[r²SCAN] V5PS3 [Cm]: unit-cell volume (18 atoms) = 257.0 Å³